1. CoAs (cobalt arsenide) [Pnma, orthorhombic]: DFT-r2SCAN total spin moment 0.3 μB/formula unit
2. rutile NiF$_2$: DFT-r2SCAN net magnetic moment 0.00 μB per formula unit
3. SrRu2O6 [C2/m]: DFT-r2SCAN net magnetic moment 0.00 μB/formula unit
4. U2As3Se [P4mm]: DFT-r2SCAN total magnetic moment 0.00 μB/formula unit
5. Hf-Mn-Pd compound HfMnPd$_6$ [P4/mmm, tetragonal]: HSE12s (remark: another spin order may be lower) magnetic moment 4.83 μB/formula unit
6. Mg$_3$AlP$_3$ (magnesium aluminum phosphide) [P2$_1$/c, monoclinic]: DFT-r2SCAN net moment per formula unit 0.00 μB
7. Mg-Pd-Be compound MgPdBe$_4$ [F$\bar{4}$3m, cubic]: r2SCAN+rVV10 net magnetisation 0.00 μB per formula unit
8. Y-Co-Ni compound Y$_2$CoNi$_5$ [R3m, rhombohedral]: DFT-r2SCAN (remark: the magnetic order is undecided) net magnetic moment 2.29 μB per formula unit
9. CrAlF$_6$ (chromium aluminum fluoride) [R$\bar{3}$, rhombohedral]: DFT-r2SCAN M$_{tot}$ per f.u. 3.00 μ_B
10. Hg2GeSe4 [P-42m]: r2SCAN+rVV10 total magnetic moment 0.00 μB per formula unit
11. V-Mn-Tl compound VMn$_2$Tl [Fm$\bar{3}$m, cubic]: DFT-r2SCAN (remark: doubtful; another spin order may be lower) net magnetic moment 4.95 μB per formula unit
12. Pt$_2$C$_2$O$_2$Cl$_3$ [Cm, monoclinic]: r2SCAN+D4 total spin moment 0.00 μB/formula unit
13. K$_3$BP$_2$ [C2/c, monoclinic]: r2SCAN+rVV10 net magnetic moment 0.00 μB per formula unit
14. Cr-Au compound CrAu$_3$ [I4/mmm, tetragonal]: DFT-HSE06 magnetic moment 0.00 μB/formula unit
15. NaMnO$_2$ (sodium manganese oxide) [P2/c, monoclinic]: GAM net moment 0.00 μB/formula unit
16. TiAl3-type HfGa$_3$: DFT-r2SCAN total spin moment per formula unit 0.00 μB